Computed values

We ran r²SCAN+rVV10 on Ag3IrI2Cl6 (C2/m, #12) and found that its Ag 4d orbital occupancy per atom is 9.8, its silver 4d band centre (filled states only, Fermi level at zero) is -3.09 eV, its Ir 5d orbital occupancy per atom is 7.2, its iridium 5d band centre (filled states only, Fermi level at zero) is -3.01 eV, its I 5p orbital occupancy per atom is 5.2 and its iodine 5p band centre (filled states only, Fermi level at zero) is -2.19 eV.
When Mg on Li's site in LiCaYBr6 (P-31c) is calculated with r²SCAN+rVV10 with HSE06 band edges (remark: further charges may be stable), the FWHM at room temperature of the luminescence from hole capture by a centre of charge 0 is 0.37 eV.
We ran r²SCAN+U on FeOF (P21/c) and found that its elastic tensor component C11 is 240 GPa, its elastic tensor component C12 is 115 GPa, its elastic tensor component C13 is 97.9 GPa, its elastic tensor component C22 is 177 GPa, its elastic tensor component C23 is 96.1 GPa and its elastic tensor component C33 is 190 GPa.
We ran r²SCAN+rVV10 on ZnGeSe2 (P3m1, #156) and found that its highest phonon frequency ω_max is 249 1/cm, its highest LO phonon frequency at Γ is 245 1/cm, its DOS-weighted average phonon frequency ω_av is 135 1/cm, its Debye temperature from the mean phonon frequency is 260 K, its largest phonon band gap is 0 1/cm and its zero-point energy correction is 25.2 meV atom⁻¹.
When VCr2Ni9 (P4/mmm, #123) is calculated with r2SCAN, the bare conduction-electron plasma energy E_p is 3.04 eV, the minimum Drude plasma frequency over polarization directions is 2.15 eV, the ħω of the lowest plasmon is 10.83 eV, the −Re(ε)/Im(ε) at a wavelength of 633 nm is 0.15, the solar absorptance α_s (opaque) is 33 % and the visible light transmittance of a 10 nm film is 11 %.
When Zr2Rh4Zn3 (C2/m, #12) is calculated with r2SCAN, the ħω_p is 3.81 eV, the Fermi-surface rms average of v_F is 4.51 ×10⁵ m/s, the ρ_0 × λ is 16.5 ×10⁻¹⁶ Ω m², the ħω_p,min is 3.60 eV, the ω_p,max is 4.16 eV and the ρλ product along the best axis is 14.5 ×10⁻¹⁶ Ω m².
When La6Sn2Ge (Amm2, #38) is calculated with r2SCAN, the computed band gap is 0.00 eV.
When Y3Sb2As (P-3m1, #164) is calculated with r²SCAN+rVV10, the V/N is 27.8 A^3/atom.
When Ba2IrAuZn6 (Fm-3m, #225) is calculated with r2SCAN, the Ba 5p orbital occupancy per atom is 6.0, the barium 5p band centre (filled states only, Fermi level at zero) is -14.50 eV, the Ir 5d orbital occupancy per atom is 8.7, the iridium 5d band centre (filled states only, Fermi level at zero) is -2.99 eV, the Au 5d orbital occupancy per atom is 9.7 and the gold 5d band centre (filled states only, Fermi level at zero) is -5.49 eV.
When VSbO5 (P21/c, #14) (gap: HSE06, wavelength: 248, period: 100, width: 30, height: 150) is calculated with Meep, on r²SCAN with the gap of HSE06, the WGP extinction ratio at 248 nm is 29.3 dB and the wire-grid transmittance T at λ = 248 nm is 45 %.
When RbSm(CO3)2 (C2/c, #15) is calculated with r2SCAN, the modulus of rigidity (G) is 24.6 GPa, the Young's modulus is 64.9 GPa, the ν is 0.32, the crystallographic density D_x is 4.19 g/cm^3, the incompressibility K is 54.5 GPa and the A_U is 4.7.
When L10 AgPd (m/n superlattice, m = 1, n = 1) is calculated with PBEsol, the c-axis resistivity–mean free path product is 11.59 10⁻¹⁶ Ω m².
When CsTlCu2Cl4 (I222) is calculated with SCAN (remark: doubtful: it includes the strain energy of another functional's geometry), the formation energy from the elements is -1.13 eV atom⁻¹.
When EuCd(OH)2Cl2 (P3m1, #156) is calculated with r2SCAN, the O 2p orbital occupancy per atom is 5.0, the oxygen 2p band centre (filled states only, Fermi level at zero) is -6.27 eV, the H 1s orbital occupancy per atom is 0.3, the hydrogen 1s band centre (filled states only, Fermi level at zero) is -8.78 eV, the Cl 3p orbital occupancy per atom is 5.6 and the chlorine 3p band centre (filled states only, Fermi level at zero) is -5.33 eV.
We ran r²SCAN+rVV10 on melt-quenched amorphous (SiO2)0.776(Na2O)0.224 (remark: a learned potential made the glass; this method failed its lab check; its conductivities tend to be low) and found that its k_AF (T = 600 K) is 0.962 W/m·K.
When ordered Rb2Se0.5Te0.5 (R-3m, #166) is calculated with HSE06, the computed smallest valence-to-conduction band gap at the same k-point is 2.651 eV, the isotropic shear modulus μ (Hill approximation) is 6.19 GPa, the aggregate Young's modulus Y (VRH) is 16.09 GPa, the second-order elastic constant C11 is 20.97 GPa, the second-order elastic constant C12 is 9.26 GPa and the second-order elastic constant C13 is 9.58 GPa.
We ran HSE06+D3(BJ) on C6H6F8O6 (C2/c, #15) (under 3 GPa) (remark: doubtful: the cell may not be fully relaxed) and found that its computed smallest valence-to-conduction band gap at the same k-point is 6.590 eV.
When BaAgGe (Pmma, #51) is calculated with r2SCAN, the closest Ge–Ge contact distance is 2.57 Å, the shortest Ag–Ge bond length is 2.65 Å and the shortest Ba–Ge bond length is 3.46 Å.
We ran r2SCAN on Ca2Ir3PtGa4 (P-4m2, #115) and found that its V/N is 18.2 A^3/atom.
When Ni2Pd (I4/mmm, #139) is calculated with HSE06, the computed band gap is 0.00 eV.
We ran r²SCAN+rVV10 on amorphous Si95Ba5 oxide (remark: a learned potential made the glass; this method failed its lab check; its conductivities tend to be low) and found that its k_AF (T = 600 K) is 1.11 W/m·K.
We ran r²SCAN + SOC on CdC10N2H8I2 (Cmmm, #65) and found that its valence-band spin splitting Δ_v is 0.00 meV, its k-linear spin-splitting coefficient of the valence band is 0.00 eV Å, its magnitude of the conduction-band spin splitting is 0.00 meV and its spin-splitting coefficient α_CB is 0.00 eV Å.
We ran LDA on MoRh6Ga (P4/mmm, #123) (remark: doubtful: it includes the strain energy of another functional's geometry) and found that its formation energy from the elements is -0.31 eV atom⁻¹.
We ran r²SCAN+rVV10 on C18H12CoN2S2 (P21/c) and found that its hydrostatic pressure coefficient of the energy gap is -77.2 meV/GPa, its computed change in band gap per unit volumetric strain is 1.27 eV, its computed direct-gap volume deformation potential a_V is 1.17 eV, its d ln μ/d ln V of the magnetic moment μ is 0.06 and its incompressibility K is 16.4 GPa.